tetragonal HfZrAl6 in I4/mmm (spin-orbit: if heavy) was studied in Ziman's formula (on r2SCAN's electron-phonon coupling, with PBEsol's spin-orbit correction), where its d ln ρe-ph/dT at T = 300 K (r2SCAN, SOC-corrected where applicable) equals 0.396 % per K.
Within Ziman's formula (on r2SCAN's electron-phonon coupling, with PBEsol's spin-orbit correction), cubic YHfPd6 in Fm-3m (spin-orbit: if heavy) is found to have a d ln ρe-ph/dT at T = 300 K (r2SCAN, SOC-corrected where applicable) of 0.355 % per K.
Nb2SnC MAX phase in P63/mmc was studied in Ziman's formula (on r2SCAN's electron-phonon coupling, with PBEsol's spin-orbit correction), where its d ln ρe-ph/dT at T = 300 K (r2SCAN, SOC-corrected where applicable) equals 0.399 % per K.